Computed values

## Ge$_2$MoV$_5$ (P-4m2)
r²SCAN results
average interband contribution to Im(ε) in the 800–2500 nm range: 50

## CaCoBN (P4/nmm)
r²SCAN results
average interband contribution to Im(ε) in the 800–2500 nm range: 17

## CaGa$_5$Ir (P4/mmm)
r²SCAN results
average interband contribution to Im(ε) in the 800–2500 nm range: 33

## GaHf$_4$Sb (P4/mcc)
r²SCAN results
average interband contribution to Im(ε) in the 800–2500 nm range: 27

## Au$_3$Pd$_3$Pt$_2$ (Immm)
r²SCAN results
average interband contribution to Im(ε) in the 800–2500 nm range: 44

## AuPdRhSn (Pmmm)
r²SCAN results
average interband contribution to Im(ε) in the 800–2500 nm range: 53

## AuBa$_2$Pd (Fm-3m)
r²SCAN results
average interband contribution to Im(ε) in the 800–2500 nm range: 1.1

## Sc4HfAs5 (Immm)
r²SCAN results
average interband contribution to Im(ε) in the 800–2500 nm range: 8.6

## CoRh$_3$Ti$_4$ (P4/mmm)
r²SCAN results
average interband contribution to Im(ε) in the 800–2500 nm range: 42

## P$_2$ScTi (R-3m)
r²SCAN results
average interband contribution to Im(ε) in the 800–2500 nm range: 14

## AuPt$_5$ (C2/m)
r²SCAN results
average interband contribution to Im(ε) in the 800–2500 nm range: 61

## Au$_5$Cu$_3$ (P4/mmm)
r²SCAN results
average interband contribution to Im(ε) in the 800–2500 nm range: 13

## Au8In2Al (Immm)
r²SCAN results
average interband contribution to Im(ε) in the 800–2500 nm range: 34

## AgAu$_2$BaIn (I-4m2)
r²SCAN results
average interband contribution to Im(ε) in the 800–2500 nm range: 36

## Ti2TaIn (P4/mmm)
r²SCAN results
average interband contribution to Im(ε) in the 800–2500 nm range: 33

## AuCu$_3$Sc$_2$ (P4mm)
r²SCAN results
average interband contribution to Im(ε) in the 800–2500 nm range: 14

## IrLaZr (P4/nmm)
r²SCAN results
average interband contribution to Im(ε) in the 800–2500 nm range: 20

## Lu$_3$Rh$_9$Si$_2$Sn$_3$ (P-62m)
r²SCAN results
average interband contribution to Im(ε) in the 800–2500 nm range: 39

## Sr3Cu2Ge4 (C2/m)
r²SCAN results
average interband contribution to Im(ε) in the 800–2500 nm range: 15

## AgTi$_3$ (Pm-3n)
r²SCAN results
average interband contribution to Im(ε) in the 800–2500 nm range: 57

## PbZr2O2 (I4/mmm)
r²SCAN results
average interband contribution to Im(ε) in the 800–2500 nm range: 15

## InMg$_2$Rh (I-4m2)
r²SCAN results
average interband contribution to Im(ε) in the 800–2500 nm range: 14

## La2Pt15Ag2 (R-3m)
r²SCAN results
average interband contribution to Im(ε) in the 800–2500 nm range: 53

## Sb$_2$ScY (P4/mmm)
r²SCAN+rVV10 results
average interband contribution to Im(ε) in the 800–2500 nm range: 11

## IrNi$_2$Pd (R-3m)
r²SCAN results
average interband contribution to Im(ε) in the 800–2500 nm range: 75

## BaCaSn2 (Cmcm)
r²SCAN results
average interband contribution to Im(ε) in the 800–2500 nm range: 8.1

## Ca$_3$Ga$_3$GePd$_2$ (P-62m)
r²SCAN results
average interband contribution to Im(ε) in the 800–2500 nm range: 40

## NbPt$_{12}$Zn$_3$ (P4/mmm)
r²SCAN results
average interband contribution to Im(ε) in the 800–2500 nm range: 44

## Ag$_5$AuZn$_6$ (Immm)
r²SCAN results
average interband contribution to Im(ε) in the 800–2500 nm range: 7.9

## Cu$_3$Pt$_2$Zn (P2$_1$/m)
r²SCAN results
average interband contribution to Im(ε) in the 800–2500 nm range: 34

## AlNY$_3$ (Pm-3m)
r²SCAN results
average interband contribution to Im(ε) in the 800–2500 nm range: 4.5

## Ga$_9$Pt$_2$Y$_3$ (Immm)
r²SCAN results
average interband contribution to Im(ε) in the 800–2500 nm range: 31